VBr2 (vanadium(II) bromide) in P-3m1 by r2SCAN+U+rVV10 -> largest sphere-integrated spin magnetisation 2.57 μB
MgFeSnO4 in Imma by r2SCAN+U -> largest sphere-integrated spin magnetisation 3.48 μB, total energy of the lowest non-AM ordering minus that of the lowest AM ordering -3.0 meV per magnetic atom
KCuPu2S4 in Cmcm by r²SCAN -> largest sphere-integrated spin magnetisation 4.70 μB
ordered Hf0.5Ti2.5In2 in P4/mmm by r²SCAN -> largest sphere-integrated spin magnetisation 1.06 μB
LaY2Ag in P4mm by r²SCAN -> largest sphere-integrated spin magnetisation 0.37 μB
Ce2MnCoSb2O2 in Pm by r²SCAN -> largest sphere-integrated spin magnetisation 3.86 μB
SrCoZn3 in Pm-3m by r²SCAN -> largest sphere-integrated spin magnetisation 1.07 μB
high-pressure VPP by r2SCAN+U -> largest sphere-integrated spin magnetisation 0.73 μB, total energy of the lowest non-AM ordering minus that of the lowest AM ordering -3.0 meV per magnetic atom
MoMnGe in I4/mmm by r²SCAN -> largest sphere-integrated spin magnetisation 3.11 μB, total energy of the lowest non-AM ordering minus that of the lowest AM ordering -16 meV per magnetic atom
YCo4In6 in C2 by r²SCAN -> largest sphere-integrated spin magnetisation 1.60 μB, total energy of the lowest non-AM ordering minus that of the lowest AM ordering -129 meV per magnetic atom
CaCr6S8 in R-3 by r²SCAN -> largest sphere-integrated spin magnetisation 2.85 μB
Mn4SiO4(TeO3)Br2 in P2_1/m by r2SCAN+U+rVV10 -> largest sphere-integrated spin magnetisation 4.24 μB, total energy of the lowest non-AM ordering minus that of the lowest AM ordering -2.3 meV per magnetic atom
K3Cr2Cl9 in P63/m by r2SCAN+U+rVV10 -> largest sphere-integrated spin magnetisation 2.67 μB, total energy of the lowest non-AM ordering minus that of the lowest AM ordering -2.1 meV per magnetic atom
V3Ru3Ir2 in Pmmm by r²SCAN -> largest sphere-integrated spin magnetisation 0.58 μB
SrCu2O3 in Cmmm by r²SCAN -> largest sphere-integrated spin magnetisation 0.51 μB
CmSeCl in Pnma by r²SCAN -> largest sphere-integrated spin magnetisation 6.75 μB, total energy of the lowest non-AM ordering minus that of the lowest AM ordering -2.5 meV per magnetic atom